Q: What does DFT (r2SCAN) give for the (10-1) surface of Sc4PtSi4 (C2/m)?
A: The surface formation energy is 1.46 J/m^2.

Task: estimate the DFT (r2SCAN) result for the (211) surface of Zr3Ni3N (Fd-3m) (no spin).
Answer: surface formation energy 2.13 J/m^2

Task: estimate the DFT (r2SCAN) result for the (100) surface of AuAl (P21/m) (ending in Al over Au).
Answer: surface formation energy 1.24 J/m^2

Task: estimate the DFT (PBEsol) result for the (101) surface of Hf2Al (I4/mcm).
Answer: surface formation energy 1.96 J/m^2

Task: estimate the DFT (r2SCAN) result for a (010)-oriented surface of hafnium iron silicide Hf3Fe2Si3 (No. 63) (outermost layer 2 Hf, subsurface 2 Si).
Answer: surface formation energy 1.89 J/m^2

Q: What does DFT (r2SCAN) give for a (110)-oriented CsCl-type GaRu surface?
A: The surface formation energy is 1.89 J/m^2.

Q: What does DFT (r2SCAN) give for a (110)-oriented Ge4SSe3 surface (No. 31) (outermost layer GeS, subsurface GeSe)?
A: The surface formation energy is 0.13 J/m^2.

Task: estimate the DFT (PBEsol) result for a (11-20)-oriented surface of cobalt gallium germanide Co2GaGe2 (No. 164) (NSP calculation).
Answer: surface formation energy 1.30 J/m^2

Q: What does DFT (r2SCAN) give for a (001)-oriented surface of Zr4Pt13Au3 intermetallic (No. 12)?
A: The surface formation energy is 0.95 J/m^2.

Q: What does r²SCAN+rVV10 give for a (510)-oriented F5Sb surface (No. 15)?
A: The surface formation energy is 0.16 J/m^2.

Task: estimate the DFT (r2SCAN) result for a (01-12)-oriented surface of barium tantalum oxide Ba3Ta2O8 (No. 166) (outermost layer O, subsurface Ba).
Answer: surface formation energy 0.65 J/m^2

Task: estimate the DFT (r2SCAN) result for a (01-15)-oriented AsAuSi surface (No. 160) (remark: may be polar).
Answer: surface formation energy 0.75 J/m^2

Q: What does vdW-DF3-opt1 give for the (100) surface of La3Si2C2 (I4/mmm) (7.6 Å film)?
A: The surface formation energy is 1.35 J/m^2.

Q: What does DFT (r2SCAN) give for a (100)-oriented Ge2O6Si surface (No. 15) (outermost layer half a plane of Ge2O2, subsurface 2 O)?
A: The surface formation energy is 1.00 J/m^2.

Task: estimate the r²SCAN+rVV10 result for a (111)-oriented half-Heusler NiSbV surface.
Answer: surface formation energy 1.63 J/m^2

Task: estimate the r²SCAN+rVV10 result for the (001) surface of AuSb2F12 (P-1) (ending in F over F and SbF).
Answer: surface formation energy 0.14 J/m^2

Task: estimate the DFT (r2SCAN) result for a (101)-oriented surface of NdRhCu intermetallic (No. 74).
Answer: surface formation energy 1.40 J/m^2

Task: estimate the DFT (PBEsol) result for a (010)-oriented Hg2STe3Zn2 surface (No. 8) (6.5 Å thick layer).
Answer: surface formation energy 0.21 J/m^2

Q: What does r²SCAN+rVV10 give for a (30-1)-oriented Cd2Mg2Se3Te surface (No. 5)?
A: The surface formation energy is 0.52 J/m^2.

Q: What does DFT (r2SCAN) give for the (110) surface of Li2CdSiO4 (Pmn21) (ending in Cd over O)?
A: The surface formation energy is 0.84 J/m^2.

Q: What does DFT (r2SCAN) give for the (10-1) surface of M'-LuTaO4 (P2/c) (ending in O over LuTaO2)?
A: The surface formation energy is 1.41 J/m^2.

Q: What does DFT (r2SCAN) give for a (10-10)-oriented ReB2-type B2Mn surface?
A: The surface formation energy is 2.80 J/m^2.

Q: What does DFT (r2SCAN) give for the (010) surface of KCu2AsS3 (P-1)?
A: The surface formation energy is 0.26 J/m^2.

Task: estimate the DFT (PBEsol) result for a (110)-oriented surface of silver bismuth fluoride AgBi2F8 (No. 12) (7.0 Å thick layer).
Answer: surface formation energy 0.32 J/m^2

Task: estimate the DFT (r2SCAN) result for the (01-1) surface of ZnP4O11 (P-1) (ending in O (out of 3 O) over 2 O (out of 3 O) and O).
Answer: surface formation energy 0.66 J/m^2

Q: What does r²SCAN+rVV10 give for the (11-2) surface of SrSnAs2 (C2/c)?
A: The surface formation energy is 0.69 J/m^2.

Task: estimate the hybrid DFT (HSE06) result for a (11-20)-oriented surface of indium gallium telluride In3GaTe4 (No. 166) (8.6 Å thick layer) (remark: doubtful: it includes the strain energy of another functional's geometry).
Answer: surface formation energy 0.17 J/m^2

Task: estimate the r²SCAN+rVV10 result for a (20-1)-oriented GePdS2Se surface (No. 12) (outermost layer Se, subsurface Pd).
Answer: surface formation energy 0.18 J/m^2

Task: estimate the DFT (r2SCAN) result for a (010)-oriented CdGeIn2N4 surface (No. 31).
Answer: surface formation energy 1.44 J/m^2

Task: estimate the DFT (PBEsol) result for the (10-12) surface of Nb5Si3B (P63/mcm).
Answer: surface formation energy 2.59 J/m^2

Q: What does DFT (r2SCAN) give for a (11-20)-oriented surface of PdPt3Pb4 intermetallic (No. 164)?
A: The surface formation energy is 0.81 J/m^2.

Task: estimate the DFT (r2SCAN) result for the (11-20) surface of FeGa (R-3m) (ending in 2 Ga over Fe2Ga2).
Answer: surface formation energy 1.38 J/m^2